{"compound": "ZrPdAl intermetallic", "space_group": "P-62c, #190", "method": "PET-MAD, by thermodynamic integration", "uMLIP-predicted melting point [K]": 1484, "uMLIP-predicted latent heat of melting [kJ/mol]": 64.2, "volume change on melting (universal potential) [%]": 2.7}
{"compound": "NiPt₂In₆ intermetallic", "space_group": "I4/mmm, #139", "method": "PET-OMat, by thermodynamic integration", "uMLIP-predicted melting point [K]": 837, "uMLIP-predicted latent heat of melting [kJ/mol]": 133.2, "volume change on melting (universal potential) [%]": 2.4}
{"compound": "calcium copper silicide Ca₃Cu₃Si₄", "space_group": "Cmcm, #63", "method": "PET-MAD, by thermodynamic integration", "uMLIP-predicted melting point [K]": 1321, "uMLIP-predicted latent heat of melting [kJ/mol]": 223, "volume change on melting (universal potential) [%]": 5.4}
{"compound": "zirconium gallium boride Zr₅Ga₃B", "space_group": "P6₃/mcm, #193", "method": "PET-MAD, by thermodynamic integration", "uMLIP-predicted melting point [K]": 2041, "uMLIP-predicted latent heat of melting [kJ/mol]": 280.8, "volume change on melting (universal potential) [%]": 4.0}
{"compound": "scandium zirconium silicide ScZrSi₂", "space_group": "P2₁/m, #11", "method": "PET-MAD, by thermodynamic integration", "uMLIP-predicted melting point [K]": 2048, "uMLIP-predicted latent heat of melting [kJ/mol]": 140.8, "volume change on melting (universal potential) [%]": 6.8}
{"compound": "ScPtAl intermetallic", "space_group": "Pnma, #62", "method": "PET-MAD, by thermodynamic integration", "uMLIP-predicted melting point [K]": 1811, "uMLIP-predicted latent heat of melting [kJ/mol]": 84.0, "volume change on melting (universal potential) [%]": 5.4}
{"compound": "Zr₅SiSb₃", "space_group": "P6₃/mcm, #193", "method": "PET-MAD, by thermodynamic integration", "uMLIP-predicted melting point [K]": 2110, "uMLIP-predicted latent heat of melting [kJ/mol]": 294.3, "volume change on melting (universal potential) [%]": 10.6}
{"compound": "C40 vanadium disilicide (VSi2)", "method": "PET-OMat, by thermodynamic integration", "uMLIP-predicted melting point [K]": 1980, "uMLIP-predicted latent heat of melting [kJ/mol]": 132.0, "volume change on melting (universal potential) [%]": 14.5, "experiment": "melting point = 1699 °C (approximate)"}